DFT results

| Compound | Symmetry | Case | Theory | Remark | Result |
|---|---|---|---|---|---|
| C16H15 | P-1 | - | r2SCAN+D4 | doubtful: the cell isn't fully relaxed | static k value 3.6 |
| ordered Bi₂Se₁.₅S₁.₅ | Pmc2₁ | V_S, on the 2b lattice site at 0.5, 0.45, 0.27 | HSE06 hybrid DFT | further charges may be stable | (+2/0) level relative to the valence band maximum 1.39 eV; (+2/0) level's depth below the conduction band minimum 0.29 eV |
| Sr₃CaPd | Cm | - | r2SCAN meta-GGA | - | D_calc 3.33 g/cm3; formation energy with respect to competing phases 34 meV/atom; electronic density of states at the Fermi level N(EF) 0.60 per eV per atom |
| Na3Li2InO4 | C2 | - | DD-r2SCANH+SOC | - | computed bandgap energy 3.77 eV |
| Zr₁₀Ga₆N | P-31m | - | r2SCAN meta-GGA | - | ρa(300 K) 270 μΩ-cm; electrical resistivity along the c axis at 300 K 100 μΩ-cm |
| NaAgCuF₅ | P-1 | - | r2SCAN+U | - | cell volume per atom 13.2 A^3/atom |
| FrMn₄O₈ | C2/m | - | HSE06 hybrid DFT | - | max abs(m) in Mn atomic spheres 3.30 μB |
| Sc₃SbP | Pmmn | - | r2SCAN meta-GGA | - | unscreened plasma frequency 2.29 eV; √⟨v_F²⟩ 2.83 ×10⁵ m/s; resistivity–mean free path product (ρλ) 27.5 ×10⁻¹⁶ Ω m²; plasma frequency along the direction where it is lowest 1.56 eV; largest intraband plasma frequency 2.95 eV; resistivity–mean free path product along the best axis 16.3 ×10⁻¹⁶ Ω m² |
| Ca₃Ni₂Ge₄ | C2/m | - | r2SCAN meta-GGA | - | unscreened plasma frequency 3.37 eV; √⟨v_F²⟩ 4.14 ×10⁵ m/s; resistivity–mean free path product (ρλ) 19.9 ×10⁻¹⁶ Ω m²; plasma frequency along the direction where it is lowest 2.12 eV; largest intraband plasma frequency 4.36 eV; resistivity–mean free path product along the best axis 11.7 ×10⁻¹⁶ Ω m² |
| YHf2Rh3 | P4/mmm | (110) surface, 9.1 Å film | HSE06 hybrid DFT | - | computed bandgap energy 0.00 eV |
| Heusler ScNi₂Sn | - | - | r2SCAN meta-GGA | - | formation energy per atom -0.53 eV per atom |
| Rh₃PtB₂ | Pm | - | r2SCAN meta-GGA | - | N(EF) 0.61 per eV per atom |
| Y5Pt2As | I4/mcm | - | r2SCAN meta-GGA | - | shear modulus μ 22.7 GPa; E 61.8 GPa; Poisson coefficient 0.36; D_calc 7.72 g/cm3; hydrostatic bulk modulus 74.7 GPa; universal anisotropic index 3.8 |
| BaPd₂Cu₃ | P6/mmm | - | PET-OMat-S (machine-learned potential) | - | lowest zone-centre optic mode frequency (negative when imaginary) 61.68 cm^-1 |
| rock-salt CdS | Fm-3m | Y on Cd's site | HSE06 hybrid DFT | - | (+1/0) level relative to the valence band maximum 1.24 eV; (+1/0) level's depth below the conduction band minimum 0.00 eV |
| CsMgAgS2 | Cmme | -1.5% biaxial strain in the (010) plane | HSE06 hybrid DFT | - | lattice constant a 6.194 Å; b lattice parameter 14.50 Å; cell length c 6.169 Å; D_calc 3.946 g/cm3; mean nearest-neighbour distance 2.630 Å; minimum first-shell distance around S 2.372 Å |
| FeRh2Cu | Fm-3m | - | r2SCAN meta-GGA | - | interband part of Im ε(ω) at a photon energy of 3 eV 16; interband part of Im ε(ω) at a photon energy of 5 eV 6.4 |
| Fm-3m BaF₂(110) grown on Fd-3m La₂Zr₂O₇(110) | - | - | r2SCAN+rVV10 | - | W_sep 0.638 J/m²; minimum distance across the interface d_min 2.25 Å; interfacial dipole -0.895 eV |
| ScNiRuP2 | I-4m2 | - | r2SCAN meta-GGA | - | absorption cross section per unit volume of a small sphere in water from 400 to 700 nm 16 μm²/μm³; absorption cross section per unit volume of a small sphere in water from 700 to 1350 nm 4.9 μm²/μm³ |
| PtAgAu₆ | P4/mmm | - | r2SCAN meta-GGA | - | unscreened plasma frequency 6.36 eV; √⟨v_F²⟩ 10.1 ×10⁵ m/s; resistivity–mean free path product (ρλ) 13.6 ×10⁻¹⁶ Ω m²; plasma frequency along the direction where it is lowest 5.82 eV; largest intraband plasma frequency 6.62 eV; resistivity–mean free path product along the best axis 12.7 ×10⁻¹⁶ Ω m² |
| PbZnSe₂ | Pmn2₁ | keeping the HgZnSe₂ lattice | GW (G₀W₀@r2SCAN) | doubtful: a control may not isolate what it is meant to, or may not be quite as described | computed bandgap energy 1.10 eV |
| ordered Sr₀.₅Ca₀.₅O | R-3m | holes | HSE06 with spin–orbit coupling | - | S at carrier concentration 1e+18 cm⁻³ and T = 300 K 648 μV K⁻¹; S at carrier concentration 1e+19 cm⁻³ and T = 300 K 451 μV K⁻¹; S at carrier concentration 1e+20 cm⁻³ and T = 300 K 264 μV K⁻¹; S at carrier concentration 1e+21 cm⁻³ and T = 300 K 117 μV K⁻¹ |
| Cr₄O₂SeS | Pm | - | r2SCAN meta-GGA | - | energy above the ground-state hull 161 meV/atom; cohesive energy Ec 4.40 eV per atom; D_calc 4.94 g/cm3 |
| Sr₅Bi₂OTe | P4/mmm | - | HSE06 hybrid DFT | - | compression modulus 38 GPa |
| NiPSe3 | C2/m | - | r2SCAN+rVV10 | - | nearest-neighbour spacing d(P–P) 2.19 Å; shortest P–Se distance 2.20 Å; shortest Ni–Se distance 2.55 Å |
| Sr4Sb3 | I-43d | - | r2SCAN+rVV10 | - | Sr 4d PDOS at EF (states/eV/Sr atom) 0.34; Sb 5s PDOS at EF (states/eV/Sb atom) 0.008; Sb 5p PDOS at EF (states/eV/Sb atom) 1.45 |
| Ta2RuAu | P4/mmm | - | r2SCAN meta-GGA | - | magnetic moment per atom 0.00 μB per atom |
| LiFeI₄ | P-42c | - | HSE06 hybrid DFT | - | max abs(m) in Fe atomic spheres 3.90 μB; max abs(m) in I atomic spheres 0.12 μB |
| HfFe₆Al₆ | Immm | - | r2SCAN meta-GGA | - | unscreened plasma frequency 3.19 eV; √⟨v_F²⟩ 3.59 ×10⁵ m/s; resistivity–mean free path product (ρλ) 19.5 ×10⁻¹⁶ Ω m²; plasma frequency along the direction where it is lowest 2.31 eV; largest intraband plasma frequency 4.35 eV; resistivity–mean free path product along the best axis 11.4 ×10⁻¹⁶ Ω m² |
| Ta₅Ru₆Ge | Immm | - | r2SCAN meta-GGA | - | bare intraband plasma frequency ħω_p 3.30 eV; minimum Drude plasma frequency over polarization directions 2.78 eV; lowest plasmon energy ħω_pl 23.79 eV; solar absorptance of an opaque sample 44 %; visible light transmittance of a 10 nm film 15 %; width of the photon-energy range with hyperbolic dispersion 0.00 eV |
| LaY8 | Fmm2 | - | r2SCAN meta-GGA | - | Curie point temperature 592 K; magnetic transition temperature (MFA) 783 K; ΘCW 783 K; magnon bandwidth W 1230 meV |
| Cs₂KCoF₆ | Immm | - | r2SCAN+U | - | energy above the ground-state hull 0.0 meV/atom; D_calc 4.35 g/cm3 |